Calculated properties

Compound, Symmetry, System, Theory, Remark, Result, experiment
monoclinic ZrTiBr4, Cm, -, r2SCAN+U+rVV10, -, hole density of states mass 4.5 m_e; effective density of valence states at 300 K 2.4e+20 per cm³; distance to the next valence band of its spin 0.53 eV, -
tetragonal Sr8Bi5Sb, I-4, -, r2SCAN+rVV10, -, formation energy -1.1 eV per atom, -
Cs2HgF4, I4/mmm, holes, HSE06 + spin-orbit coupling, -, Seebeck coefficient at 900 K (doping 1e+18 per cm³) 795 μV/K; Seebeck coefficient at 900 K (doping 1e+19 per cm³) 597 μV/K; Seebeck coefficient at 900 K (doping 1e+20 per cm³) 401 μV/K; Seebeck coefficient at 900 K (doping 1e+21 per cm³) 214 μV/K, -
monoclinic Sr2CeBiO6, P21/c, -, r²SCAN, -, field gradient Vzz (Sr) -5.51 ×10²¹ V/m²; field gradient's asymmetry (Sr) 0.32; quadrupole coupling size (Sr) 40.6 MHz; highest NQR line (Sr) 6.72 MHz; field gradient Vzz (Bi) 4.31 ×10²¹ V/m²; field gradient's asymmetry (Bi) 0.81, -
rhombohedral SrRuO3 (SRO), R-3c, -, r²SCAN, -, reflectance (450 nm) 22 %; reflectance (550 nm) 16 %; reflectance (633 nm) 19 %; reflectance (650 nm) 20 %, -
orthorhombic SrScCuSeTe2, Cmcm, "neutral Cu antisite on the Se site, 36-atom host supercell", HSE06, doubtful, net spin moment of the cell 0.250 μB; largest spin moment on one atom 0.020 μB, -
TlPdCl6, C2/m, -, r2SCAN+rVV10 shifted to the HSE06 gap, -, refractive index at 589 nm (along b) 2.61; refractive index at 589 nm (at 52° from c) 2.91; refractive index at 589 nm (at 34° from a) 4.85, -
trigonal PbAs2O6, P-31m, -, r²SCAN, -, shear modulus 61.9 GPa; Young's modulus 160 GPa; Poisson ratio 0.29; density 6.57 g/cm³; hydrostatic bulk modulus 122 GPa; universal anisotropy index 1.2, "density 6.42 g/cm³ (288 K, specific gravity 15/15 C, crystalline salt)"
Sr2Pd3AuGe4, P-4m2, -, r²SCAN, -, unscreened plasma energy of free electrons 4.97 eV; least unscreened plasma energy over polarisations 3.19 eV; lowest plasmon 12.65 eV; plasmonic quality −ε1/ε2 at 633 nm 1.0; sunlight absorbed by an opaque piece 32 %; daylight through a 10 nm film 43 %, -
monoclinic Sn3GeS3Se5, Pm, "substitutional Ga on the Sn site (next to 2 S and 4 Se), 1 out of 6", r2SCAN+D3(BJ), doubtful, calculated widest gap near the Fermi level 0.492 eV, -
orthorhombic V12FeGe3, Pmmm, -, r²SCAN, -, formation energy -0.3 eV per atom, -
monoclinic AsS2, P21, -, r2SCAN+rVV10, -, shear modulus 12 GPa; Young's modulus 30 GPa, -
cubic AuSbS, P213, -, r²SCAN, -, colour CIELAB (L*) 71; colour CIELAB (a*) 2; colour CIELAB (b*) 0.00; colour CIELAB (C*) 2, -
orthorhombic Ni5Pt6Ge, Immm, -, r2SCAN + spin-orbit coupling, -, spin magnetisation 0.43 T, -
triclinic Li6V2OF11, P1, -, HSE06, -, sizes of the largest moments within atomic spheres (V) 1.48 μB; sizes of the largest moments within atomic spheres (O) 0.12 μB, -
CrBrCl, Cm, -, r2SCAN+U+rVV10, -, hole mass (at 3° from a) 2.9 m_e; hole mass (along b) 6.8 m_e; hole mass (at 3° from the normal to the ab plane) 26 m_e, -